Computed values

| compound | space group | system | theory | remark | result |
|---|---|---|---|---|---|
| BaCu2F7 | C2/c | - | r2SCAN | may be too low, without LO-TO splitting | high-frequency edge of the phonon DOS 558 cm-1 |
| H3F2 | P1 | at 3 GPa | HSE06+BSE | - | electron–hole binding energy of the lowest direct excitonic state 2.597 eV; lowest bright exciton energy 8.393 eV; index of refraction at 589 nm (excitons included) 1.400 |
| TaCuPtPd | I-4m2 | - | r2SCAN+SOC | - | N(E) within ~0.2 eV of EF 0.850 states/eV per atom; mean carrier speed at the Fermi energy 2.426 10⁵ m/s |
| Cu10Al7 | C2/m | - | r2SCAN | - | Fermi-level density of states 0.20 per eV per atom |
| Sr2SiTe2Se2 | P21/m | - | r2SCAN+rVV10 | - | EFG Vzz (Si) 0.57 ×10²¹ V/m²; Si quadrupolar asymmetry parameter ηQ 0.01; EFG Vzz (Se) 24.3 ×10²¹ V/m²; Se quadrupolar asymmetry parameter ηQ 0.06 |
| LiSi2N3 | Cmc21 | Fe(Li) center | HSE06 | - | trap level Et − Ev (-2/-1) 6.00 eV; trap depth Ec − Et (-2/-1) 0.51 eV; trap level Et − Ev (-3/-2) 6.03 eV; trap depth Ec − Et (-3/-2) 0.47 eV |
| Zn3MnSe4 | P-43m | - | r2SCAN | - | K0 62 GPa |
| ordered Ba2Ge0.5Si0.5 | R-3m | - | HSE06 | - | computed bandgap energy 0.37 eV |
| Si7C | Pmm2 | +1.2% uniaxial strain along [010] | r2SCAN | without LO-TO splitting | highest Γ-point phonon frequency 691 cm-1 |
| CuBSe2 | Pna21 | at 300 K | r2SCAN | - | lattice thermal conductivity κL in the a direction 6.7 W/m-K; κL,b 6.3 W/m-K; lattice thermal conductivity κl in the c direction 7.8 W/m-K |
| AgCuCdSiSe4 | I-4 | Al(Si) center, in the growth that favours it most | r2SCAN with HSE06 band edges | - | formation energy in the 0 charge state with the Fermi level at the valence band maximum 0.93 eV; formation energy in the -1 charge state with the Fermi level at the valence band maximum 1.05 eV |
| Ba3WO6 | R-3 | - | r2SCAN | - | highest polar LO phonon frequency 642 cm-1 |